1. tetragonal YPd5Hg2 (space group I4/mmm, No. 139): r²SCAN conventional cell volume 279.4 Å³, number of atoms in the cell 16
2. orthorhombic LiV2Cl6 (space group Pnnm, No. 58): r²SCAN conventional cell volume 366.5 Å³, number of formula units Z 2, volume per atom 20.36 Å³